* Zr₀.₁Hf₀.₉O₂ in P2₁/c, monoclinic, random mixed crystal: HSE calculated E_gap with SO coupling 5.58 eV, calculated direct band gap 5.65 eV, calculated E_g bowing factor 0.61 eV
* Mg2ZrPt3 in P-3m1: r²SCAN calculated E_gap with SO coupling 0.00 eV
* MnTaSe4 in C2/m: r2SCAN+rVV10 calculated E_gap with SO coupling 0.00 eV
* cubic Cs₂TlAgBr₆ in Fm-3m, cubic: r2SCAN+rVV10 calculated E_gap with SO coupling 0.00 eV; vs experiment: band gap = 0.95 eV (double perovskite, direct, parity-forbidden transition)
* orthorhombic Ti₂RhPt₅ in Pbam, orthorhombic: r²SCAN calculated E_gap with SO coupling 0.00 eV
* tetragonal Co₃PtAl₄ in P4/mmm, tetragonal: r²SCAN calculated E_gap with SO coupling 0.00 eV
* tetragonal Mg₂WPd₉ in P4/mmm, tetragonal: r²SCAN calculated E_gap with SO coupling 0.00 eV
* orthorhombic Mg₃Pd₄Pt₃P₂ in Cmmm, orthorhombic: r²SCAN calculated E_gap with SO coupling 0.00 eV
* tetragonal Sr₂₄Ge₇O₃₆(CO₄) in I-4m2, tetragonal: r2SCANh calculated E_gap with SO coupling 4.53 eV, volumetric mass density 5.20 g/cm3, ΔE vs. competing phases 38 meV/atom
* rhombohedral K₄Pa₃TaN₈ in R-3m, rhombohedral: HSE calculated E_gap with SO coupling 2.30 eV
* rhombohedral Ca₃Au₄In in R-3m, rhombohedral: r²SCAN calculated E_gap with SO coupling 0.00 eV
* hexagonal ZrTiSn in P-62m, hexagonal: r²SCAN calculated E_gap with SO coupling 0.00 eV
* cubic HfCrRuGa in F-43m, cubic: r²SCAN calculated E_gap with SO coupling 0.00 eV
* rhombohedral Sn₂TeS in R-3m, rhombohedral: HSE calculated E_gap with SO coupling 0.00 eV
* tetragonal CuSbAs₂ in I-42d, tetragonal: r2SCAN+rVV10 calculated E_gap with SO coupling 0.00 eV
* trigonal NaAcAu₂P₂ in P-3m1, trigonal: HSE calculated E_gap with SO coupling 0.00 eV
* tetragonal Mg₂Ga₂Sn in P4/mbm, tetragonal: r²SCAN calculated E_gap with SO coupling 0.00 eV
* monoclinic CsAuBi₂ in P2/m, monoclinic: HSE calculated E_gap with SO coupling 0.00 eV
* orthorhombic CsUTiSe₅ in Pmma, orthorhombic: r2SCAN+rVV10 calculated E_gap with SO coupling 0.00 eV
* Si₀.₉₂₃Ti₀.₀₇₇C in F-43m, cubic, random mixed crystal: HSE calculated E_gap with SO coupling 2.38 eV, calculated E_g bowing factor -0.72 eV
* trigonal La₉Co₂Sn₃ in P-3m1, trigonal: r²SCAN calculated E_gap with SO coupling 0.00 eV
* orthorhombic NpGa₄ in Imma, orthorhombic: r²SCAN calculated E_gap with SO coupling 0.00 eV
* tetragonal Pd₅AuSb in P4/mmm, tetragonal: r²SCAN calculated E_gap with SO coupling 0.00 eV
* orthorhombic Zr₂Co₂Ir in Immm, orthorhombic: r²SCAN calculated E_gap with SO coupling 0.00 eV
* tetragonal CaAu₂SnGe in P4/nmm, tetragonal: r²SCAN calculated E_gap with SO coupling 0.00 eV
* hexagonal AcPdSb in P6₃/mmc, hexagonal: r2SCAN+rVV10 calculated E_gap with SO coupling 0.00 eV
* tetragonal Ta₂Mn in I4/mmm, tetragonal: r²SCAN calculated E_gap with SO coupling 0.00 eV
* hexagonal TmIr₃B₂ in P6/mmm, hexagonal: r²SCAN (remark: 4f levels left out) calculated E_gap with SO coupling 0.00 eV
* W6Ni6C in Fd-3m: r²SCAN calculated E_gap with SO coupling 0.00 eV
* SrTa2F11 in Ibam: r²SCAN calculated E_gap with SO coupling 0.00 eV
* orthorhombic Pd₅Pt₆Ga in Immm, orthorhombic: r²SCAN calculated E_gap with SO coupling 0.00 eV
* cubic Ti₃PtAl₂C in Fd-3m, cubic: r²SCAN calculated E_gap with SO coupling 0.00 eV